We ran r2SCAN on CMn2 (P-3m1) and found that its density of states within about 0.2 eV of the Fermi level is 0.604 states/eV per atom, its mean Fermi velocity is 3.500 10⁵ m/s, its spin polarisation near the Fermi level is -29.01 % and its largest spin moment on one atom is 2.644 μB. We ran r2SCAN on Rh$_3$Zr$_2$Hf (Immm) and found that its elastic constant (C44) is 85.6 GPa, its elastic constant (C55) is 42.6 GPa and its elastic constant (C66) is 82.2 GPa. When In$_2$Ni$_2$Au (I4mm) is calculated with PET-OMat-S (machine-learned potential), the elastic constant C11 is 93.74 GPa, the elastic constant C12 is 77.18 GPa, the elastic constant C13 is 68.95 GPa, the elastic constant C33 is 107.5 GPa and the elastic constant C44 is -21.79 GPa. When melt-quenched amorphous Ge$_{0.25}$As$_{0.1}$Se$_{0.65}$ is calculated with r2SCAN with HSE06's shift (remark: a learned potential made the glass; this method failed a lab check: Tauc gap, between like materials), the calculated Tauc gap is 1.660 eV. We ran r2SCAN with HSE06 band edges on ZrNi on GaN(10-10) (remark: this method failed its lab check) and found that its electron barrier is 0.78 eV and its hole barrier is 2.37 eV. We ran HSE06 with spin–orbit coupling on holes in AlGaCu$_2$S$_4$ (I$\bar{4}$) and found that its Seebeck coefficient at 600 K (doping 1e+18 per cm³) is 688 μV/K, its Seebeck coefficient at 600 K (doping 1e+19 per cm³) is 490 μV/K, its Seebeck coefficient at 600 K (doping 1e+20 per cm³) is 302 μV/K and its Seebeck coefficient at 600 K (doping 1e+21 per cm³) is 146 μV/K. When FeLa$_2$LiO$_6$ (R$\bar{3}$) is calculated with PBEsol+DMFT (remark: not the ground state), the largest lasting moment of a d shell in the paramagnet is 2.843 μB and the largest instantaneous moment of a d shell is 3.110 μB. When holes in Sc$_2$P$_3$N$_7$ (P$\bar{4}$2$_1$m) is calculated with HSE06 with spin–orbit coupling, the highest power factor over relaxation time (300 K) is 14 ×10¹⁰ W/(m K² s), the highest power factor over relaxation time (600 K) is 33 ×10¹⁰ W/(m K² s) and the highest power factor over relaxation time (900 K) is 44 ×10¹⁰ W/(m K² s). We ran r2SCAN+rVV10 on Ba2AgZn3Bi4 (P-4m2) and found that its nearest neighbours (Zn–Bi) is 2.71 Å, its nearest neighbours (Ag–Bi) is 2.92 Å and its nearest neighbours (Ba–Ag) is 3.63 Å. We ran HSE06 on Li5VCl8 (Cmmm) and found that its calculated least direct gap is 3.08 eV. We ran r2SCAN on Sc$_8$Ge$_3$SeS$_4$ (R$\bar{3}$m) and found that its field gradient Vzz (Ge) is 0.81 ×10²¹ V/m², its field gradient's asymmetry (Ge) is 0.86, its quadrupole coupling size (Ge) is 3.85 MHz, its highest NQR line (Ge) is 0.601 MHz, its field gradient Vzz (Se) is 2.00 ×10²¹ V/m² and its field gradient's asymmetry (Se) is 0.00. When B$_5$Bi$_2$As$_2$Sb (R3m) (under biaxial strain of -1% in the (0001) plane) is calculated with B1WC, the calculated band gap is 1.07 eV. We ran r2SCAN with HSE06 band edges on a nitrogen dopant on an oxygen site in yttrium gallium garnet (Y$_3$Ga$_5$O$_{12}$) (at the chemical potential limit most favorable to the defect) (remark: further charges may be stable) and found that its formation energy with Fermi level in mid gap is 2.57 eV. When AlNiFeTi (F$\bar{4}$3m) is calculated with r2SCAN (remark: doubtful), the volume is 12.4 Å³/atom. We ran RPA+ on HSE06's orbitals on B migration by the interstitial mechanism in SiC (4H, charge +3) (remark: this method missed its lab check) and found that its migration barrier (within the (0 0 1) plane) is 1.44 eV. We ran r2SCAN on Bi(TeO3)F (Pca21) and found that its electronic permittivity is 4.60, its ionic permittivity is 29.4, its refractive index is 2.15, its birefringence is 0.089, its reflectance below the gap is 0.133 and its electronic polarisability is 11.9 Å³ per formula unit.